Pd1 Pt1 Rh1 Ta1 (I-4m2) by SevenNet-0 (machine-learned potential) -> lowest zone-centre optic mode frequency (negative when imaginary) 50.03 cm^-1
Ca1 O4 Sr1 (C2) by DFT (r2SCAN) (remark: signs depend on the cell's orientation) -> electronic part of the linear electro-optic coefficient r32 0.47 pm/V, electronic part of the linear electro-optic coefficient r43 0.56 pm/V, electronic part of the linear electro-optic coefficient r63 -0.44 pm/V, electronic part of the linear electro-optic coefficient r52 -0.38 pm/V, electronic part of the linear electro-optic coefficient r22 0.35 pm/V, electronic part of the linear electro-optic coefficient r41 -0.42 pm/V
Ba1 Pt2 Sn2 (P4/nmm) by DFT (r2SCAN) -> DOS at E_F 0.47 per eV per atom
phosphoric acid (H₃PO₄) (P2₁/c) by r²SCAN+D3 -> heat of formation -1.63 eV/atom; vs measured: formation enthalpy = -1279 kJ/mol (298.15 K)
Ga4 La3 Pd7 (C2/m) by DFT (r2SCAN) -> heat of formation -0.86 eV/atom
La2 O5 Re1 (I4/m) by DFT (r2SCAN) -> modulus of rigidity (G) 61 GPa, Young's modulus of elasticity 160 GPa
Zr3TiSe8 (Immm) by DFT (PBEsol) -> heat of formation -1.13 eV/atom
stannite-type Ag₂ZnGeS₄ by PET-OMAD-S (machine-learned potential) -> G_VRH 22.35 GPa, E_VRH 60.38 GPa, c11 80.90 GPa, c12 56.74 GPa, c13 59.49 GPa, c33 98.15 GPa
cesium iodate (CsIO₃) (R3m), (11-20) face, outermost layer O, subsurface CsIO, from the bulk band edges by DFT (r2SCAN) -> surface ionization energy 6.38 eV
Pd6 Si4 Sr1 (P-6m2) by DFT (r2SCAN) -> density of states within about 0.4 eV of the Fermi energy 0.360 states/eV per atom
Al1 In3 Se4 (P1), P1 site ordering, fraction of unlike pairs = 50% by PET-MAD-S 1.6+D3(BJ) (machine-learned potential) -> total energy with respect to the Cm-ordered phase -9.043 meV/atom
Ag1 Hf2 S4 (Fd-3m) by DFT (r2SCAN) -> Bader volume averaged over Ag sites 21.5 Å³, Bader volume averaged over Hf sites 12.9 Å³, Bader volume averaged over S sites 25.8 Å³
vanadium monoboride (VB) (I4₁/amd) by DFT (PBEsol) -> ρ_ab (phonon-limited, 300 K) 12.53 uOhm cm, c-axis electron-phonon resistivity at 300 K 11.72 uOhm cm, electron-phonon interaction constant lambda 0.205, electron mean free path at 300 K 11.78 nm; vs measured: VB (Cmcm): resistivity = 35 μΩ cm (293 K), resistivity = 35 μΩ cm (approximate)
AlCrGeSe5 (P21/c) by r²SCAN+rVV10 -> calculated energy gap 1.06 eV
Sc2Ir12P7 (P-6) by DFT (r2SCAN) -> L* (CIELAB colour) 74, a* 0.00, CIE b* -2, CIE 1976 a,b chroma 2
Br3 Li1 Pb1 (P2₁/m) by DFT (PBEsol) (remark: doubtful: it relaxed to a cell whose proportions differ from the given one's by over 8%) -> calculated maximum bandgap in the neighbourhood of the Fermi energy 2.882 eV, calculated occupied-unoccupied gap 2.882 eV